First-principles data

With r²SCAN, we obtain for orthorhombic PdScB4 in Pbam an electric field gradient Vzz at Sc of -0.38 ×10²¹ V/m², a Sc quadrupolar asymmetry parameter ηQ of 0.53, a Sc quadrupolar coupling constant CQ (absolute value) of 2.03 MHz, a highest pure quadrupole resonance frequency of scandium of 0.422 MHz, an electric field gradient Vzz at Pd of -0.39 ×10²¹ V/m² and a Pd quadrupolar asymmetry parameter ηQ of 0.43. In the lab, Fe2Sr2O5 (Pnma) shows an ordered moment of 4.5 μB (for Fe, 77 K). Calculations on brownmillerite-type Fe2Sr2O5 in Ima2 with r²SCAN+U yield a highest magnetic moment on any atom of 3.89 μB, a saturation magnetisation μ_0M_s of 0.00 T and a magnetic energy difference ΔE = E_other − EFM (lowest-energy other order) of -238 meV per magnetic atom.